Computed values

Sn2Ge2S3Se (Cm), +2% biaxial strain in the (001) plane; TASK; computed band-gap energy: 0.28 eV
Li₂LaBiSeS₃ (Pm, no. 6); LDA; average volume per atom: 21.5 Å³/atom